Computed values

Formula; Functional; Remark; Result
amorphous Si61Mg39 oxide; r2SCAN+rVV10; a learned potential made the glass; "vibrational specific heat (harmonic, T = 100 K) 0.275 kJ/(kg K); vibrational specific heat (harmonic, T = 150 K) 0.444 kJ/(kg K); vibrational specific heat (harmonic, T = 200 K) 0.584 kJ/(kg K); vibrational specific heat (harmonic, T = 250 K) 0.697 kJ/(kg K); vibrational specific heat (harmonic, T = 300 K) 0.789 kJ/(kg K); vibrational specific heat (harmonic, T = 400 K) 0.922 kJ/(kg K)"
a-Si₄₈Se₅₂; r2SCAN+rVV10; a learned potential made the glass; "vibrational specific heat (harmonic, T = 100 K) 0.232 kJ/(kg K); vibrational specific heat (harmonic, T = 150 K) 0.300 kJ/(kg K); vibrational specific heat (harmonic, T = 200 K) 0.347 kJ/(kg K); vibrational specific heat (harmonic, T = 250 K) 0.378 kJ/(kg K); vibrational specific heat (harmonic, T = 300 K) 0.398 kJ/(kg K); vibrational specific heat (harmonic, T = 400 K) 0.421 kJ/(kg K)"
amorphous 77.3ZrO₂·12.3Ta₂O₅·10.4La₂O₃; r2SCAN+rVV10; a learned potential made the glass; "vibrational specific heat (harmonic, T = 500 K) 0.452 kJ/(kg K); vibrational specific heat (harmonic, T = 600 K) 0.466 kJ/(kg K)"
Co₇₆P₂₄ amorphous alloy; r2SCAN; a learned potential made the glass; "vibrational specific heat (harmonic, T = 500 K) 0.458 kJ/(kg K); vibrational specific heat (harmonic, T = 600 K) 0.464 kJ/(kg K)"
a-Si₁₆Sb₂₀Se₆₄; r2SCAN+rVV10; a learned potential made the glass; "vibrational specific heat (harmonic, T = 500 K) 0.305 kJ/(kg K); vibrational specific heat (harmonic, T = 600 K) 0.308 kJ/(kg K)"
a-In₁₇As₂₉Se₅₄; r2SCAN+rVV10; a learned potential made the glass; "vibrational specific heat (harmonic, T = 500 K) 0.292 kJ/(kg K); vibrational specific heat (harmonic, T = 600 K) 0.294 kJ/(kg K)"
W₈₀Cu₁₅P₅ amorphous alloy; r2SCAN; a learned potential made the glass; "vibrational specific heat (harmonic, T = 100 K) 0.108 kJ/(kg K); vibrational specific heat (harmonic, T = 150 K) 0.131 kJ/(kg K); vibrational specific heat (harmonic, T = 200 K) 0.141 kJ/(kg K); vibrational specific heat (harmonic, T = 250 K) 0.147 kJ/(kg K); vibrational specific heat (harmonic, T = 300 K) 0.150 kJ/(kg K); vibrational specific heat (harmonic, T = 400 K) 0.153 kJ/(kg K)"
Ni₅₈Zr₃₅Si₇ amorphous alloy; r2SCAN; a learned potential made the glass; "vibrational specific heat (harmonic, T = 100 K) 0.226 kJ/(kg K); vibrational specific heat (harmonic, T = 150 K) 0.287 kJ/(kg K); vibrational specific heat (harmonic, T = 200 K) 0.317 kJ/(kg K); vibrational specific heat (harmonic, T = 250 K) 0.333 kJ/(kg K); vibrational specific heat (harmonic, T = 300 K) 0.343 kJ/(kg K); vibrational specific heat (harmonic, T = 400 K) 0.353 kJ/(kg K)"
amorphous 64SiO₂·23ZnO·13ZrO₂; r2SCAN+rVV10; a learned potential made the glass; "vibrational specific heat (harmonic, T = 100 K) 0.243 kJ/(kg K); vibrational specific heat (harmonic, T = 150 K) 0.366 kJ/(kg K); vibrational specific heat (harmonic, T = 200 K) 0.465 kJ/(kg K); vibrational specific heat (harmonic, T = 250 K) 0.546 kJ/(kg K); vibrational specific heat (harmonic, T = 300 K) 0.612 kJ/(kg K); vibrational specific heat (harmonic, T = 400 K) 0.708 kJ/(kg K)"
amorphous 88.9ZnO·8.3Al₂O₃·2.8In₂O₃; r2SCAN+rVV10; a learned potential made the glass; "vibrational specific heat (harmonic, T = 500 K) 0.592 kJ/(kg K); vibrational specific heat (harmonic, T = 600 K) 0.610 kJ/(kg K)"
amorphous 76.5TiO₂·23.5Bi₂O₃; r2SCAN+rVV10; a learned potential made the glass; "vibrational specific heat (harmonic, T = 500 K) 0.455 kJ/(kg K); vibrational specific heat (harmonic, T = 600 K) 0.469 kJ/(kg K)"